Calculated properties

formula & symmetry & experiment & theory & remark & result \\
\hline
KErSnCl$_{6}$ & P312 & - & r2SCAN+rVV10 & 4f levels left out & E$_{hull}$ 38 meV atom⁻¹; mass density 3.20 g/cc; energy of formation including the spin-orbit interaction -2.106 eV atom⁻¹ \\
TlHg$_{2}$PuBr$_{8}$ & P$\bar{1}$ & - & r2SCAN+rVV10 & - & E$_{hull}$ 72 meV atom⁻¹; atomisation energy per atom 2.63 eV atom⁻¹; mass density 6.06 g/cc; energy of formation including the spin-orbit interaction -0.990 eV atom⁻¹ \\
Ba2GaGeN & P21/m & - & r2SCAN+rVV10 & - & E$_{hull}$ 0.0 meV atom⁻¹; atomisation energy per atom 4.06 eV atom⁻¹; mass density 5.39 g/cc \\
C18H14Cl4CuN4O10 & P-1 & - & r2SCAN+rVV10 & - & E$_{hull}$ 272 meV atom⁻¹; atomisation energy per atom 4.92 eV atom⁻¹; mass density 2.04 g/cc \\
SiBPN$_{4}$ & R3 & - & DFT-r2SCAN & - & E$_{hull}$ 26 meV atom⁻¹; atomisation energy per atom 5.73 eV atom⁻¹; mass density 2.55 g/cc \\
Fe2HfF8 & I-42m & - & r2SCAN+U & - & E$_{hull}$ 9 meV atom⁻¹; mass density 5.65 g/cc; energy of formation including the spin-orbit interaction -3.233 eV atom⁻¹ \\
PbNiTeO$_{6}$ & P$\bar{3}$1c & - & r2SCAN+U & - & E$_{hull}$ 86 meV atom⁻¹; mass density 7.57 g/cc; energy of formation including the spin-orbit interaction -1.047 eV atom⁻¹ \\
RbTl2TaCl8 & P2/m & - & r2SCAN+rVV10 & - & E$_{hull}$ 80 meV atom⁻¹; atomisation energy per atom 3.62 eV atom⁻¹; mass density 4.27 g/cc; energy of formation including the spin-orbit interaction -1.558 eV atom⁻¹ \\
C$_{14}$H$_{12}$O$_{2}$ & P$\bar{1}$ & - & r2SCAN+rVV10 & - & E$_{hull}$ 175 meV atom⁻¹; atomisation energy per atom 5.20 eV atom⁻¹; mass density 1.33 g/cc \\
CsNiAsF$_{6}$ & C2 & - & r2SCAN+U & - & E$_{hull}$ 124 meV atom⁻¹; mass density 3.87 g/cc \\
SrAg(SeO$_{3}$)$_{2}$ & C2/c & - & DFT-r2SCAN & - & E$_{hull}$ 58 meV atom⁻¹; atomisation energy per atom 3.98 eV atom⁻¹; mass density 4.55 g/cc \\
8H-cadmium iodide & P3m1 & CdI2 (CdI2 type, P-3m1): cohesive energy = 126 kcal/mol; CdI2 (hexagonal): formation enthalpy = -203.3 kJ/mol (298 K); CdI2 (α): density = 5.67 g/cm³ & r2SCAN+rVV10 & - & E$_{hull}$ 0.0 meV atom⁻¹; atomisation energy per atom 2.12 eV atom⁻¹; mass density 5.65 g/cc; energy of formation including the spin-orbit interaction -0.696 eV atom⁻¹ \\